DFT results

We ran r2SCAN on the (101) surface of Cd11Ga(CN2)12 (space group C2/m) and found that its specific surface energy is 0.28 J/m^2.
We ran HSE06 + spin-orbit coupling on electrons as charge carriers in Sr2CeO4 (space group Pbam) (remark: The electrons are so heavy that they may hop rather than move in bands, which the calculation assumes) and found that its peak τ-scaled power factor σS²/τ at room temperature is 9.4 ×10¹⁰ W/(m K² s), its peak τ-scaled power factor σS²/τ at 600 K is 9.2 ×10¹⁰ W/(m K² s) and its peak τ-scaled power factor σS²/τ at 900 K is 7.7 ×10¹⁰ W/(m K² s).
When Ba2Ti4O9F2 (space group C2/m) is calculated with r2SCAN, the ΔHf is -3.52 eV/atom.
We ran PBEsol on Ag2Hg2P2Se3S5 (space group P1) and found that its calculated band-gap energy is 1.12 eV.
We ran r2SCAN on Ba2Ga3Al6 (space group P-62m) and found that its electron occupation of the 3p subshell per aluminum atom is 2.1 and its mean energy of the filled aluminum 3p states measured from the Fermi level is -3.67 eV.
When Nb2Ru5GeB2 (space group P4/mbm) is calculated with r2SCAN, the plasma energy is 3.40 eV, the rms electron group velocity at EF is 4.32 ×10⁵ m/s, the λ × ρ0 is 19.5 ×10⁻¹⁶ Ω m², the plasma frequency along the direction where it is lowest is 1.53 eV, the maximum plasma frequency is 5.47 eV and the product of bulk resistivity and mean free path (ρ0λ) along the optimal axis is 7.94 ×10⁻¹⁶ Ω m².
When hole carriers in Ca2SiS4 (space group Pnma) is calculated with r2SCAN + spin-orbit coupling, the Seebeck coefficient α for a doping density of 1e+18/cm³ at 600 K is 681 μV/K, the Seebeck coefficient α for a doping density of 1e+19/cm³ at 600 K is 483 μV/K, the Seebeck coefficient α for a doping density of 1e+20/cm³ at 600 K is 286 μV/K and the Seebeck coefficient α for a doping density of 1e+21/cm³ at 600 K is 109 μV/K.
We ran r2SCAN on Hf4GaAsN2 (space group P-6m2) and found that its average QTAIM charge of Hf is 1.67 e, its average QTAIM charge of Ga is -1.17 e, its average QTAIM charge of As is -1.51 e and its average QTAIM charge of N is -2.01 e.